tetragonal K₂HgF₅ in P4/mmm by DFT-PBEsol -> calculated energy band gap 0.00 eV